Simulation summary

formula; space group; functional; remark; result
Pd4Ag3; Immm, #71; HSE06 hybrid DFT; -; conventional cell volume (Z = 2) 224.3 Å³
AgLa2O3H; Immm, #71; WC; -; "conventional cell volume 199.3 Å³; number of atoms in the cell 14; volume per atom 14.24 Å³"
Ga2O3; R3m; DFT (PBEsol); -; "conventional cell volume (hexagonal axes) 153.9 Å³; number of atoms in the cell 15; volume per atom 10.26 Å³"
AlGe2Sb; I-42d, #122; DFT-LDA; -; conventional cell volume (Z = 4) 407.4 Å³
Zr3Zn4Si2; P-62m, #189; DFT (PBEsol); -; "conventional cell volume (Z = 1) 144.8 Å³; volume per atom 16.09 Å³"
WMoRu5Ir; Amm2; DFT (PBEsol); -; conventional cell volume (Z = 2) 222.1 Å³
Nb5W3; Cmmm, #65; MACE-MPA-0 (machine-learned potential); -; conventional cell volume (16 atoms) 277.1 Å³
Pb2Zn2SeTe3; Pmm2, #25; r2SCAN meta-GGA; -; "conventional cell volume (8 atoms) 223.7 Å³; volume per atom 27.96 Å³"
NaTl-type LiGa; -; DFT (PBEsol); -; "conventional cell volume 232.7 Å³; number of formula units Z 8; volume per atom 14.55 Å³"
LaAsSe; P21/m; r2SCAN+rVV10; -; conventional cell volume (6 atoms) 152.8 Å³
ScC2; P6/mmm, #191; MACE-MPA-0 (machine-learned potential); doubtful: it relaxed to a cell whose proportions differ from the given one's by over 8%; "conventional cell volume 24.17 Å³; number of atoms in the cell 3"
TaAu2; P6/mmm, #191; DFT (PBEsol); -; "conventional cell volume 51.00 Å³; number of atoms in the cell 3"